Simulation summary

Formula  Space group  Case  Theory  Formation energy [eV]
TiNi<sub>2</sub>Al intermetallic  Fm-3m  neutral Ti-site vacancy, 32-atom cell, from the pure elements  r2SCAN meta-GGA  2.89